DFT results

At the phonons alone in PBEsol, with the spins held in order, at 300 K level, Fe7Ge (Im-3m) shows a phonon-limited resistivity at 300 K of 28.96 μΩ cm and a phonon-limited mean free path of electrons at 300 K of 4.8 nm.